r²SCAN+rVV10 gives hexagonal MoTe2 (0001) covered by trigonal Ta2C (0001) a shortest nearest-neighbor distance across the interface of 2.84 Å and an interface dipole of 0.72 eV.

rVV10 gives 1T-hafnium diselenide (space group P-3m1, trigonal) (pressurized to 1 GPa) a minimum optical phonon frequency ω_min at the Γ point (imaginary modes negative) of 88.79 cm⁻¹.

r2SCAN gives Al (space group Ia-3) a minimum optical phonon frequency ω_min at the Γ point (imaginary modes negative) of -117.1 cm⁻¹.

r2SCAN predicts that KCm(NH2)4 (space group C2/c, monoclinic) has an E above hull of 0.0 meV/atom, a cohesion energy of 3.59 eV/atom, a D_calc of 3.63 g/cm^3, a total magnetization of 0.00 μB per formula unit and a formation energy per atom including spin-orbit coupling of -0.557 eV/atom.

r²SCAN+U gives CuFeF6 (space group R-3, rhombohedral) a Nv at 300 K of 2.4e+20 cm⁻³, an E(VB) − E(VB−1) in the spin channel of the valence-band maximum of 0.09 eV and an energy distance to the opposite-spin VBM of 0.25 eV.

r2SCAN gives Mg2ZrSn (space group P4/mmm, tetragonal) a real part of the dielectric function at 633 nm of 1.8 and an Im(ε) at 633 nm of 16.

HSE06+SOC predicts that electrons as charge carriers in LaY3S6 (space group P2_1/m, monoclinic) has a (S²σ/τ)_max at T = 300 K of 3.9 ×10¹⁰ W/(m K² s), a (S²σ/τ)_max at T = 600 K of 9.4 ×10¹⁰ W/(m K² s) and a (S²σ/τ)_max at T = 900 K of 14 ×10¹⁰ W/(m K² s).

r2SCAN gives Ba2Pt6SiB (space group R-3m) (remark: metallic, and in good metals electrons carry most of the heat) a B/G of 6.03, a longitudinal wave velocity of 3.46 km/s, a speed of sound (transverse waves) of 1.27 km/s, a vm of 1.45 km/s, a Debye characteristic temperature of 161 K and a theoretical minimum κL of 0.47 W/mK.